DFT results

Ge₂PdPt (Pmn2₁) / PBEsol / unit cell volume (Z = 2) 128.1 Å³
Cl₄IRb₅ (P4/mmm) / PBE / unit cell volume 394.4 Å³ / number of formula units Z 1 / volume per atom 39.44 Å³
Ca₄ClPS₂ (I4/mmm) / r2SCAN / unit cell volume (Z = 2) 381.6 Å³ / volume per atom 23.85 Å³
Cu₂S₃Te (P31m) / r2SCAN+rVV10 / unit cell volume 141.4 Å³ / number of formula units Z 1 / volume per atom 23.56 Å³
AlB2N3 (Cm) / r2SCAN+rVV10 / unit cell volume (Z = 2) 106.4 Å³
Ca₂Ge₃Rh₄Zn (P4̄m2) / r2SCAN / unit cell volume (Z = 1) 177.0 Å³
Ge₂Li₂O₅ (C2/m) / r2SCAN / unit cell volume (Z = 4) 340.9 Å³ / volume per atom 9.470 Å³
TaNbN2 (P-6m2) / rSCAN / unit cell volume 86.41 Å³ / number of atoms in the cell 8